Computed values

Within r2SCAN+SOC, ZrCoBi (F-43m) is found to have a unit cell volume of 236.1 Å³ and a number of atoms in the cell of 12.
Within r2SCAN, Pt6PbAl (P4/mmm) is found to have a unit cell volume of 128.0 Å³ and a number of formula units Z of 1.